Simulation summary

- Sr2In5Sn [I4mm]: DFT-r2SCAN per-atom electron population of the occupied Sn(5p) states 3.0, DOS-weighted average of E − EF over occupied Sn 5p states -2.18 eV
- monoclinic La3GaSi [#11]: DFT-r2SCAN per-atom electron population of the occupied La(5d) states 2.2, DOS-weighted average of E − EF over occupied La 5d states -1.54 eV, per-atom electron population of the occupied La(4f) states 0.1, DOS-weighted average of E − EF over occupied La 4f states -1.08 eV, per-atom electron population of the occupied Ga(4s) states 1.2, DOS-weighted average of E − EF over occupied Ga 4s states -5.88 eV
- rhombohedral Zn3In2O6 [#160]: DFT-r2SCAN per-atom electron population of the occupied Zn(3d) states 9.9, normalized first moment of the occupied Zn 3d projected density of states about the VBM -4.39 eV, per-atom electron population of the occupied In(5s) states 0.5, normalized first moment of the occupied In 5s projected density of states about the VBM -5.17 eV, per-atom electron population of the occupied In(5p) states 0.7, normalized first moment of the occupied In 5p projected density of states about the VBM -3.57 eV
- monoclinic Ba3Ce2O6 [#12]: r2SCAN+U per-atom electron population of the occupied Ba(5p) states 5.8, normalized first moment of the occupied Ba 5p projected density of states about the VBM -14.09 eV, per-atom electron population of the occupied Ce(5d) states 1.5, normalized first moment of the occupied Ce 5d projected density of states about the VBM -4.61 eV, per-atom electron population of the occupied Ce(4f) states 1.1, normalized first moment of the occupied Ce 4f projected density of states about the VBM -1.01 eV
- monoclinic Ba2Sr [#8]: DFT-r2SCAN per-atom electron population of the occupied Ba(5p) states 6.0, DOS-weighted average of E − EF over occupied Ba 5p states -14.65 eV
- tetragonal germanium(IV) sulfide [#137]: r2SCAN+rVV10 per-atom electron population of the occupied Ge(4s) states 1.2, normalized first moment of the occupied Ge 4s projected density of states about the VBM -10.37 eV, per-atom electron population of the occupied Ge(4p) states 2.2, per-atom electron population of the occupied S(3p) states 4.5, normalized first moment of the occupied S 3p projected density of states about the VBM -2.83 eV
- monoclinic HgCrIrO6 [#5]: DFT-r2SCAN per-atom electron population of the occupied Hg(5d) states 9.8, DOS-weighted average of E − EF over occupied Hg 5d states -5.65 eV, per-atom electron population of the occupied Cr(3d) states 4.0, DOS-weighted average of E − EF over occupied Cr 3d states -3.18 eV, per-atom electron population of the occupied Ir(5d) states 6.2, DOS-weighted average of E − EF over occupied Ir 5d states -4.93 eV
- Cs2RbMn2Cl7 [I4/mmm]: r2SCAN+U+rVV10 per-atom electron population of the occupied Cl(3p) states 5.7, normalized first moment of the occupied Cl 3p projected density of states about the VBM -1.76 eV
- tetragonal W2Ga5 [#127]: DFT-r2SCAN per-atom electron population of the occupied W(5d) states 5.2, DOS-weighted average of E − EF over occupied W 5d states -3.07 eV, per-atom electron population of the occupied Ga(4s) states 1.0, DOS-weighted average of E − EF over occupied Ga 4s states -7.50 eV, per-atom electron population of the occupied Ga(4p) states 2.1, DOS-weighted average of E − EF over occupied Ga 4p states -4.48 eV
- triclinic Y4Hf3O12 [#2]: DFT-r2SCAN per-atom electron population of the occupied Y(4d) states 1.2, normalized first moment of the occupied Y 4d projected density of states about the VBM -2.37 eV, per-atom electron population of the occupied Hf(5d) states 1.7, normalized first moment of the occupied Hf 5d projected density of states about the VBM -2.84 eV, per-atom electron population of the occupied O(2p) states 4.9, normalized first moment of the occupied O 2p projected density of states about the VBM -1.79 eV
- triclinic Au5Al2Sn2 [#2]: DFT-r2SCAN per-atom electron population of the occupied Au(5d) states 9.6, DOS-weighted average of E − EF over occupied Au 5d states -5.07 eV, per-atom electron population of the occupied Al(3p) states 2.2, DOS-weighted average of E − EF over occupied Al 3p states -4.10 eV, per-atom electron population of the occupied Sn(5s) states 1.7, DOS-weighted average of E − EF over occupied Sn 5s states -7.00 eV
- orthorhombic Ni2Rh [#63]: DFT-r2SCAN per-atom electron population of the occupied Ni(3d) states 8.7, DOS-weighted average of E − EF over occupied Ni 3d states -2.32 eV, per-atom electron population of the occupied Rh(4d) states 8.3, DOS-weighted average of E − EF over occupied Rh 4d states -3.06 eV
- monoclinic CsLaVSe4 [#11]: r2SCAN+rVV10 per-atom electron population of the occupied Cs(5p) states 6.0, normalized first moment of the occupied Cs 5p projected density of states about the VBM -8.82 eV, per-atom electron population of the occupied La(5d) states 1.8, per-atom electron population of the occupied La(4f) states 0.2, normalized first moment of the occupied La 4f projected density of states about the VBM -2.21 eV, per-atom electron population of the occupied V(3d) states 3.7
- cubic CaAcZnGa [#216]: DFT-r2SCAN per-atom electron population of the occupied Ac(6d) states 2.8, DOS-weighted average of E − EF over occupied Ac 6d states -2.14 eV, per-atom electron population of the occupied Ac(5f) states 0.4, DOS-weighted average of E − EF over occupied Ac 5f states -1.72 eV, per-atom electron population of the occupied Zn(3d) states 10, DOS-weighted average of E − EF over occupied Zn 3d states -7.42 eV
- rhombohedral ZnNi2IrO6 [#146]: r2SCAN+U per-atom electron population of the occupied O(2p) states 5.0, normalized first moment of the occupied O 2p projected density of states about the VBM -3.76 eV
- orthorhombic Rb2NaPbCl5 [#36]: r2SCAN+rVV10 per-atom electron population of the occupied Rb(4p) states 6.0, normalized first moment of the occupied Rb 4p projected density of states about the VBM -8.72 eV, per-atom electron population of the occupied Pb(6s) states 2.0, normalized first moment of the occupied Pb 6s projected density of states about the VBM -5.79 eV, per-atom electron population of the occupied Pb(6p) states 1.3, per-atom electron population of the occupied Cl(3p) states 5.7